Computed values

Na$_3$VO$_2$F$_4$ in No. 1 (spin-restricted) was studied in r2SCAN+rVV10, where its atomic volume equals 12.1 Å^3/atom.
AlRhCu$_6$ in No. 187 was studied in GGA-PBE, where its E$_f$ equals -0.08 eV atom⁻¹.
Within HSE06+D3, TlBiO2 in P4mm is found to have a calculated band gap of 1.91 eV.
Within DFT-LDA, beta-BiI (+2.4% biaxial strain parallel to (100)) is found to have an elastic strain energy of 4.904 meV atom⁻¹ and an average in-plane stress (tensile positive) of 0.811 GPa.
Within r2SCAN+U, KCoF$_4$ in No. 36 is found to have an E$_f$ of -2.50 eV atom⁻¹.
vacancy-ordered double perovskite Cs2SnCl6 in Fm-3m was studied in GGA-PBEsol, where its lattice parameter along the a axis equals 10.35 Å, its ρ equals 3.582 g/cm³, its average nearest-neighbor distance ⟨d$_{NN}$⟩ equals 2.719 Å, its minimum first-shell coordination distance d$_{min}$ of Cl equals 2.451 Å and its maximum distance from Cl to its first-shell neighbors equals 2.451 Å. Measurements on it find a = 10.381 Å (cubic).
Within r²SCAN, CePtBi in No. 186 is found to have a ρ of 11.79 g/cm³, an energy relative to competing phases of 88 meV atom⁻¹, a cohesive energy of 5.01 eV atom⁻¹ and a N(E$_F$) of 0.01 per eV per atom.
IrSbS in No. 31 was studied in r²SCAN, where its ρ equals 9.87 g/cm³. In the lab, IrSbS (tolovkite, P213) shows a density of 10.5 g/cm³.